DFT results

crystal	symmetry	theory	result
CaCu₄P₂	#166	optB88-vdW	volume of the unit cell (hexagonal axes) 319.4 Å³; number of formula units Z 3
Rb₂PbCd₂Se₄	#12	PBEsol	volume of the unit cell 547.6 Å³; number of formula units Z 2; volume per atom 30.42 Å³
HfW₂O₈	#15	r2SCAN+U	volume of the unit cell 575.5 Å³; number of formula units Z 4
VTaO₄	#65	PET-OMat-S (machine-learned potential)	volume of the unit cell 138.4 Å³; number of formula units Z 2